Au₂KNaO₄ (P2/m) by r2SCAN+rVV10 -> crystal density 7.40 g/cc, decomposition energy ΔEd (compound minus competing phases) 28 meV atom⁻¹, cohesion energy 3.54 eV per atom